Computed values

Within r2SCAN, Sc$_{4}$C$_{2}$As (space group Cmcm) is found to have a plasma frequency ω$_{p}$ of 1.20 eV, an RMS Fermi velocity of 2.20 ×10⁵ m/s, a figure of merit ρ$_{0λ}$ of 92.7 ×10⁻¹⁶ Ω m², a ħω_p,min of 0.20 eV, a largest intraband plasma frequency of 1.50 eV and a product of resistivity and electron mean free path along the most favourable axis of 54.4 ×10⁻¹⁶ Ω m².

Within r2SCAN, Ba3Zn (space group Pnma) is found to have a plasma frequency ω$_{p}$ of 1.25 eV, an RMS Fermi velocity of 1.77 ×10⁵ m/s, a figure of merit ρ$_{0λ}$ of 60.7 ×10⁻¹⁶ Ω m², a ħω_p,min of 1.19 eV, a largest intraband plasma frequency of 1.31 eV and a product of resistivity and electron mean free path along the most favourable axis of 58.3 ×10⁻¹⁶ Ω m².

Within r2SCAN, Ba$_{3}$Ag$_{2}$Ga$_{4}$ (space group C2/m) is found to have a plasma frequency ω$_{p}$ of 2.59 eV, an RMS Fermi velocity of 3.89 ×10⁵ m/s, a figure of merit ρ$_{0λ}$ of 31.9 ×10⁻¹⁶ Ω m², a ħω_p,min of 1.13 eV, a largest intraband plasma frequency of 3.56 eV and a product of resistivity and electron mean free path along the most favourable axis of 17.9 ×10⁻¹⁶ Ω m².

V2NiPt6 (space group Fmmm) was studied in r2SCAN, where its plasma frequency ω$_{p}$ equals 4.36 eV, its RMS Fermi velocity equals 3.98 ×10⁵ m/s, its figure of merit ρ$_{0λ}$ equals 11.8 ×10⁻¹⁶ Ω m², its ħω_p,min equals 3.43 eV, its largest intraband plasma frequency equals 4.99 eV and its product of resistivity and electron mean free path along the most favourable axis equals 9.45 ×10⁻¹⁶ Ω m².

Within r2SCAN, Mg$_{3}$Ag$_{2}$Bi (space group P4/mmm) is found to have a plasma frequency ω$_{p}$ of 6.61 eV, an RMS Fermi velocity of 11.3 ×10⁵ m/s, a figure of merit ρ$_{0λ}$ of 13.3 ×10⁻¹⁶ Ω m², a ħω_p,min of 5.56 eV, a largest intraband plasma frequency of 7.07 eV and a product of resistivity and electron mean free path along the most favourable axis of 12.1 ×10⁻¹⁶ Ω m².

Sc$_{6}$SnBi$_{2}$Te$_{3}$ (space group C2/m) was studied in r2SCAN+rVV10, where its plasma frequency ω$_{p}$ equals 3.50 eV, its RMS Fermi velocity equals 5.70 ×10⁵ m/s, its figure of merit ρ$_{0λ}$ equals 23.7 ×10⁻¹⁶ Ω m², its ħω_p,min equals 3.40 eV, its largest intraband plasma frequency equals 3.60 eV and its product of resistivity and electron mean free path along the most favourable axis equals 23.3 ×10⁻¹⁶ Ω m².

CaMg$_{3}$Au (space group P2$_{1}$/m) was studied in r2SCAN, where its plasma frequency ω$_{p}$ equals 4.75 eV, its RMS Fermi velocity equals 6.28 ×10⁵ m/s, its figure of merit ρ$_{0λ}$ equals 14.8 ×10⁻¹⁶ Ω m², its ħω_p,min equals 4.09 eV, its largest intraband plasma frequency equals 5.73 eV and its product of resistivity and electron mean free path along the most favourable axis equals 10.7 ×10⁻¹⁶ Ω m².

AgGe$_{2}$TeSe$_{2}$ (space group Cmc2$_{1}$) was studied in r2SCAN+rVV10, where its plasma frequency ω$_{p}$ equals 1.90 eV, its RMS Fermi velocity equals 3.04 ×10⁵ m/s, its figure of merit ρ$_{0λ}$ equals 47.3 ×10⁻¹⁶ Ω m², its ħω_p,min equals 0.84 eV, its largest intraband plasma frequency equals 2.87 eV and its product of resistivity and electron mean free path along the most favourable axis equals 23.3 ×10⁻¹⁶ Ω m².

Ca$_{6}$Ag$_{2}$In (space group Immm) was studied in r2SCAN, where its plasma frequency ω$_{p}$ equals 2.32 eV, its RMS Fermi velocity equals 3.17 ×10⁵ m/s, its figure of merit ρ$_{0λ}$ equals 32.8 ×10⁻¹⁶ Ω m², its ħω_p,min equals 1.67 eV, its largest intraband plasma frequency equals 3.01 eV and its product of resistivity and electron mean free path along the most favourable axis equals 21.6 ×10⁻¹⁶ Ω m².

NdTl$_{3}$ (space group Pm$\bar{3}$m) was studied in r2SCAN, where its plasma frequency ω$_{p}$ equals 5.84 eV, its RMS Fermi velocity equals 8.79 ×10⁵ m/s and its figure of merit ρ$_{0λ}$ equals 13.7 ×10⁻¹⁶ Ω m².

Within r2SCAN, Y$_{6}$SbP$_{3}$Se$_{2}$ (space group C2/m) is found to have a plasma frequency ω$_{p}$ of 3.88 eV, an RMS Fermi velocity of 6.88 ×10⁵ m/s, a figure of merit ρ$_{0λ}$ of 23.4 ×10⁻¹⁶ Ω m², a ħω_p,min of 3.46 eV, a largest intraband plasma frequency of 4.11 eV and a product of resistivity and electron mean free path along the most favourable axis of 20.8 ×10⁻¹⁶ Ω m².

Within r2SCAN, WMoCr (space group I4mm) is found to have a plasma frequency ω$_{p}$ of 5.00 eV, an RMS Fermi velocity of 4.90 ×10⁵ m/s, a figure of merit ρ$_{0λ}$ of 10.8 ×10⁻¹⁶ Ω m², a ħω_p,min of 4.97 eV, a largest intraband plasma frequency of 5.05 eV and a product of resistivity and electron mean free path along the most favourable axis of 10.1 ×10⁻¹⁶ Ω m².